According to r²SCAN+U, MnPO4 in P-1 has a net moment of 0.00 μB/formula unit. According to HSE06, MnIrCoAl in F-43m (remark: other calculations of this phase find no net moment) has a net moment of 4.89 μB/formula unit.